[r2SCAN with HSE06 band edges] tetragonal SrGaAlS4 [No. 125], substitutional magnesium on the gallium site (remark: further charges may be stable): transition level above valence band (0/-1) = 0.81 eV, transition level below conduction band (0/-1) = 2.93 eV
[r2SCAN with HSE06 band edges] trigonal BaSr2MgSi2O8 [No. 164], substitutional nitrogen on the oxygen site, lattice site 6i, frac. coords [0.18, 0.82, 0.68]: transition level above valence band (+1/0) = 1.29 eV, transition level below conduction band (+1/0) = 5.37 eV, transition level above valence band (0/-1) = 2.50 eV, transition level below conduction band (0/-1) = 4.16 eV
[r²SCAN] amorphous HfSiO4, interstitial F, mean over sites (remark: the same calculation in HSE06 failed its lab check; a learned potential made the glass): transition level above valence band (0/-1) = 0.25 eV
[HSE06] Ge3N4 [P31c], interstitial Ge: transition level above valence band (+2/+1) = 2.78 eV, transition level below conduction band (+2/+1) = 1.02 eV, transition level above valence band (+1/0) = 3.16 eV, transition level below conduction band (+1/0) = 0.63 eV, transition level above valence band (0/-2) = 3.58 eV, transition level below conduction band (0/-2) = 0.22 eV
[HSE06] orthorhombic Ag2Zr(SeO3)2F2 [No. 64], zirconium vacancy: transition level above valence band (-2/-3) = 0.85 eV, transition level below conduction band (-2/-3) = 2.91 eV, transition level above valence band (-3/-4) = 2.40 eV, transition level below conduction band (-3/-4) = 1.36 eV
[HSE06] NdMoO4Br [P-1], Nd vacancy, site 2i at 0.14 0.13 0.73 (remark: 4f levels left out): transition level above valence band (+1/-1) = 0.54 eV, transition level below conduction band (+1/-1) = 2.52 eV, transition level above valence band (-1/-2) = 1.58 eV, transition level below conduction band (-1/-2) = 1.49 eV, transition level above valence band (-2/-3) = 1.74 eV, transition level below conduction band (-2/-3) = 1.32 eV
[r2SCAN+rVV10 with HSE06 band edges] antiperovskite Sr3SnO [No. 221], oxygen vacancy (remark: further charges may be stable): transition level above valence band (+1/0) = 0.15 eV, transition level below conduction band (+1/0) = 0.01 eV
[PBE0] wurtzite beryllium oxide, beryllium vacancy: transition level above valence band (+1/0) = 1.57 eV, transition level above valence band (0/-1) = 2.15 eV, transition level above valence band (-1/-2) = 2.77 eV